r2SCAN+U gives monoclinic Ti₂K₂O₅ (C2/m) a magnetic moment of 0.00 μB per formula unit.